First-principles data

crystal, symmetry, functional, energy of adsorption of CO from the D4-corrected HSE06 hybrid functional [eV]
(01-12)-oriented LuErCl6 surface, No. 148, the study of adsorption in HSE06+D4 (starting from r2SCAN+rVV10's structures), -0.67